At the PET-OMat-S (machine-learned potential) level, CdSnS2 (space group Pmmm) shows an average volume per atom of 23 A^3/atom.

According to r2SCAN+U, Mg2VO3 (space group Immm) (600 K) has a lattice thermal conductivity (kL) of 15 W/(m K), a lattice thermal conductivity without isotope scattering of 15 W/(m K), a lattice thermal conductivity at a crystallite size of 100 nm of 10 W/(m K), a phonon thermal diffusivity of 3.8 mm²/s, an isochoric heat capacity Cv of 4.02 MJ/(m³ K) and a heat-capacity-weighted mean anharmonic linewidth relative to frequency (%) of 1.8.

At the r2SCAN meta-GGA level, In2MoS2 (space group R-3m) shows a current spin polarisation (positive for majority spin) of 0.00 %, a lowest Drude plasma frequency in any crystal direction of 1.29 eV, a highest Drude plasma frequency along any direction of 6.11 eV, a resistivity × mean free path (ρλ) of 20.3 10⁻¹⁶ Ω m², a resistivity × electron MFP, best axis of 14.6 10⁻¹⁶ Ω m² and a (ρλ)_max (worst axis) of 88.9 10⁻¹⁶ Ω m².

According to r2SCAN meta-GGA, CaAuInAl (space group Amm2) has a density of states at the Fermi level with spin-orbit coupling of 0.29 per eV per atom.